[hybrid DFT (HSE06)] tetragonal thallium lanthanum molybdenum oxide (TlLaMo2O8) (space group I-4): unit cell volume = 372.5 Å³, number of atoms in the cell = 24